Simulation summary

compound; space group; system; functional; remark; result
Au2PdSr; R-3m, No. 166; -; r2SCAN; -; "reflectance at 450 nm 52 %; reflectance at 550 nm 52 %; reflectance at 633 nm 56 %; reflectance at 650 nm 57 %"
Co2MnSi(111)/CaMg2As2(0001) interface; -; -; r²SCAN+rVV10 with HSE06 band edges; this method failed a lab check: a barrier's change between two metals on one substrate; "n-type barrier height 0.42 eV; p-type barrier height 1.43 eV"
Na2InAlTe4; I-4; -; r²SCAN+rVV10 with the gap of HSE06, with independent particles; -; "thin-film extinction coefficient (k) at λ = 248 nm 1.65; film n at 248 nm 2.82"
Ni15GaSi4; P4/mmm; -; r2SCAN; -; "number of 3p electrons per silicon atom in filled states 3.0; Si 3p-band center vs. EF (occupied states) -5.12 eV"
glassy Ga17As50Te33 (at.%); -; -; r²SCAN+rVV10; "a learned potential made the glass; this method failed its lab check; its conductivities tend to be low"; "Allen-Feldman thermal conductivity at 100 K 0.138 W/mK; Allen-Feldman thermal conductivity at 150 K 0.146 W/mK; Allen-Feldman thermal conductivity at 200 K 0.149 W/mK; Allen-Feldman thermal conductivity at 250 K 0.151 W/mK; Allen-Feldman thermal conductivity at 400 K 0.153 W/mK; Allen-Feldman thermal conductivity at 500 K 0.153 W/mK"
Na2Mg(CO3)2; R-3; electrons; HSE06 with spin–orbit coupling; -; "thermoelectric power at 300 K and a carrier density of 1e+18 cm⁻³ -514 μV K⁻¹; thermoelectric power at 300 K and a carrier density of 1e+19 cm⁻³ -317 μV K⁻¹; thermoelectric power at 300 K and a carrier density of 1e+20 cm⁻³ -139 μV K⁻¹; thermoelectric power at 300 K and a carrier density of 1e+21 cm⁻³ -37 μV K⁻¹"
Al7As4Sb3; R3, No. 146; +1.6% uniaxial deformation along [0001]; mTASK; -; harmonic average of the effective mass of holes over crystal directions 0.294 m_e
CsCrTe2; R3m; -; r²SCAN+rVV10; -; energy separation to the next valence band of the same spin 0.00 eV
V5Ga4; I4/mmm; -; r²SCAN with spin–orbit coupling; -; net spin magnetization 0.09 T
CdSe2Zn; P-4m2, No. 115; -; r2SCAN; -; "powder SHG coefficient 22.5 pm/V; largest nonlinear optical coefficient d with fundamental and second harmonic polarised in the same direction 30.8 pm/V; Miller coefficient 0.136 pm/V"
CuGa2Y2(100); C2/m, No. 12; Cu termination above Y; r2SCAN; -; surface relaxation Δz of the outer Cu atoms (relative to the slab center, outward positive) -0.35 angstrom
Y5IrCu4; P4/mmm; -; r2SCAN; -; "electronic density of states N(EF) with SO coupling 0.68 per eV per atom; E_coh (SOC) 4.59 eV atom⁻¹"
BrCdCl5KSb; P1, No. 1; -; PBEsol; -; total (electronic + ionic) dielectric constant 11.0
Na2Rb2Te4Ti; C222, No. 21; -; r²SCANh; -; computed E_gap 2.21 eV
ZrTi2AgN; P4/mmm; -; r2SCAN; -; "lattice parameter a 4.153 angstrom; unit-cell edge length c 4.452 angstrom"
AlMo4TiW2; R3m, No. 160; -2% uniaxial deformation along [0001]; r2SCAN; -; average volume per atom 15.5 Å^3/atom